First-principles data

BaSi in Cmcm; DFT-r2SCAN; elastic stiffness constant C11 71.1 GPa; elastic stiffness constant C12 27.4 GPa; elastic stiffness constant C13 16.7 GPa; elastic stiffness constant C22 52.3 GPa; elastic stiffness constant C23 14.4 GPa; elastic stiffness constant C33 78.3 GPa
Sr2Au3Ga4Sn in P-4m2; DFT-r2SCAN; bulk resistivity times mean free path along the axis where the product is largest 29.0 ×10⁻¹⁶ Ω m²
Ca10Sn6F in No. 121; DFT-r2SCAN; elastic stiffness constant C11 79.5 GPa; elastic stiffness constant C12 20.0 GPa; elastic stiffness constant C13 25.8 GPa; elastic stiffness constant C33 49.2 GPa; elastic stiffness constant C44 24.4 GPa; elastic stiffness constant C66 36.1 GPa
Y6O5F8 in No. 1; DFT-r2SCAN; me* 0.93 mₑ